With r2SCAN+rVV10, we obtain for the (001) face of Ba4CsKO5 [P2/m, #10] a surface semilocal ionisation energy of 1.30 eV and a surface semilocal electron affinity of -0.13 eV.